Calculated properties

| compound | symmetry | theory | result |
|---|---|---|---|
| V3MnFe | C2/m | r²SCAN | hull distance 112 meV per atom; atomization energy per atom 4.42 eV/atom; density of states at the Fermi energy 0.82 per eV per atom; unrenormalized Sommerfeld coefficient γ0 9.70 mJ/(mol K²); D_calc 7.15 g/cm³ |
| LaRh2Si2 | #139 | PBEsol+DMFT | electronic specific heat coefficient Cel/T 7.775 mJ/(mol K²) |
| Ti6Mn5Ru | #71 | r²SCAN | hull distance 3 meV per atom; atomization energy per atom 4.46 eV/atom; density of states at the Fermi energy 0.78 per eV per atom; unrenormalized Sommerfeld coefficient γ0 22.0 mJ/(mol K²); D_calc 6.57 g/cm³ |
| Y5Si2Te2 | Cmce | r2SCAN+rVV10 | hull distance 38 meV per atom; atomization energy per atom 5.21 eV/atom; density of states at the Fermi energy 0.62 per eV per atom; unrenormalized Sommerfeld coefficient γ0 13.14 mJ/(mol K²); D_calc 5.46 g/cm³; energy of formation including the spin-orbit interaction -1.170 eV/atom |